Compound & Symmetry & Method & Result \\
\hline
Ca5P3H & #193 & r2SCAN shifted to the HSE06 gap & no(589 nm) 3.25; refractive index nc at 589 nm 3.26 \\
C10H10N4O3 & C2 & r2SCAN+rVV10 shifted to the HSE06 gap & n(589 nm) at 44° from c 1.67; nb(589 nm) 2.01; refractive index at 589 nm in a direction 44° from the a axis 2.04 \\
NaMgAuTe2 & #13 & r2SCAN+rVV10 shifted to the HSE06 gap & RI at 589 nm (close to the ab-plane normal) 2.72; nb(589 nm) 3.01; refractive index at 589 nm in a direction 4° from the a axis 3.10 \\
C12H21BrO3 & #2 & r2SCAN+rVV10 shifted to the HSE06 gap & n(589 nm) at 27° from c 1.60; refractive index at 589 nm in a direction 50° from the a axis 1.63; refractive index at 589 nm in a direction 40° from the a axis 1.69 \\
BaPdO3 & #12 & r2SCAN shifted to the HSE06 gap & RI (589 nm, ⊥ bc plane) 2.32; nb(589 nm) 2.33; refractive index nc at 589 nm 2.66 \\
BaYSi4N7 & #186 & r2SCAN shifted to the HSE06 gap & no(589 nm) 2.19; refractive index nc at 589 nm 2.20 \\
TlHgPF6 & #8 & r2SCAN+rVV10 shifted to the HSE06 gap & refractive index nc at 589 nm 1.75; nb(589 nm) 2.00; na(589 nm) 2.10 \\
HoAgS2 & #92 & r2SCAN shifted to the HSE06 gap & no(589 nm) 2.71; refractive index nc at 589 nm 2.64 \\
Ra3Co2H12 & #164 & r2SCAN shifted to the HSE06 gap & no(589 nm) 1.95; refractive index nc at 589 nm 1.94 \\
AgIn(SeO4)2 & #12 & r2SCAN shifted to the HSE06 gap & nb(589 nm) 1.81; refractive index at 589 nm in a direction 36° from the a axis 1.81; n(589 nm) at 36° from c 1.88 \\
TlPuVO6 & C2 & r2SCAN shifted to the HSE06 gap & n(589 nm) at 31° from c 1.96; nb(589 nm) 2.14; refractive index at 589 nm in a direction 37° from the a axis 2.14 \\
Bi2Se2ICl & #156 & r2SCAN+rVV10 shifted to the HSE06 gap & no(589 nm) 3.56; refractive index nc at 589 nm 3.15 \\
Li2MnBr6 & #162 & r2SCAN+U+rVV10 shifted to the HSE06 gap & no(589 nm) 2.39; refractive index nc at 589 nm 2.18 \\
C32H36N2O4S2 & #2 & r2SCAN+rVV10 shifted to the HSE06 gap & n(589 nm) at 38° from the b axis 1.61; n(589 nm) at 44° from c 1.87; refractive index at 589 nm in a direction 36° from the a axis 2.45 \\
TbMoO4F & #14 & r2SCAN shifted to the HSE06 gap & n(589 nm) at 28° from c 1.95; refractive index at 589 nm in a direction 51° from the a axis 2.01; nb(589 nm) 2.02 \\
UWO5 & #17 & r2SCAN+U shifted to the HSE06 gap & na(589 nm) 2.44; nb(589 nm) 1.91; refractive index nc at 589 nm 2.28 \\